Simulation summary

formula, symmetry, theory, formation energy [eV per atom]
Al2ScN3, I-4m2, GGA-PBEsol, -1.49
IrMnCa2Si2, P21/m, r2SCAN meta-GGA, -0.63
NiP2O6 (nickel metaphosphate), P-31m, r2SCAN+U, -2.04
ReMoS4, P-6m2, rev-vdW-DF2, -0.71
Ag5Sr, P6/mmm, GGA-PBE, -0.20
CoPbIO6, P312, r2SCAN+rVV10, -0.93
Cu3Cs4O4, I-4, r2SCAN+rVV10, -0.94
Ca6SnN2Se, P4/mmm, r2SCAN meta-GGA, -1.25